Calculated properties

Tl6SnBr8 [No. 148]
functional: r²SCAN+rVV10
energy above hull (E_hull): 35 meV per atom
E_coh per atom: 2.87 eV per atom
ρ_calc: 6.31 g/cc
ΔEf with SOC: -0.832 eV per atom

Ba3PtSb2 [No. 62]
functional: r²SCAN+rVV10
energy above hull (E_hull): 25 meV per atom
E_coh per atom: 4.24 eV per atom
ρ_calc: 6.64 g/cc
ΔEf with SOC: -1.163 eV per atom

La6Bi2ON [Fm-3m]
functional: r²SCAN+rVV10
mean atomic volume: 26.1 Å3/atom

HoFeRu [No. 74]
functional: r²SCAN
mean atomic volume: 16.9 Å3/atom

ZnWN2 [No. 186], (10-13) face
functional: r²SCAN
surface formation energy: 2.32 J m⁻²

Ra3Nb2VO9 [No. 164]
functional: r²SCAN+SOC
MAE density: 0.023 MJ/m³
magnetocrystalline anisotropy energy: 0.030 meV per magnetic atom

Rb2FeO4 [Cmcm]
functional: GGA-PBEsol
remark: doubtful
conduction-band effective mass: 3.19 m0

Nb2W3Mo4 [No. 164], ε_biax = +1% in the (0001) plane, all other strains zero
functional: r²SCAN+SOC
near-Fermi-level density of states (DOS, window half-width ≈ 0.2 eV): 0.428 states/eV per atom